Calculated properties

Task: estimate the r2SCAN result for BaV2O6 (C222) (remark: signs depend on the cell's orientation).
Answer: second-order NLO tensor element d14 0.46 pm/V

Q: What does r2SCAN give for Nd2Be2SiO7 (P-421m) (remark: signs depend on the cell's orientation)?
A: The second-order NLO tensor element d14 is 0.55 pm/V.